First-principles data

| formula | space group | theory | energy above the convex hull [meV atom⁻¹] | E<sub>coh</sub> per atom [eV atom⁻¹] | DOS(E<sub>F</sub>) [per eV per atom] | γ<sub>band</sub> [mJ/(mol K²)] | density [g/cc] |
|---|---|---|---|---|---|---|---|
| MnRh4CuAl2 | P4/mmm | DFT-r2SCAN | 10 | 5.23 | 0.54 | 10.24 | 9.16 |